Simulation summary

dicalcium cuprate in Immm
functional: r2SCAN+U, with HSE06's ε∞
static ε$_r$: 12.7